Computed values

formula  symmetry  functional  bulk modulus B [GPa]
Sc3Cu2Zn  P4/mmm  MACE-MPA-0 (machine-learned potential)  72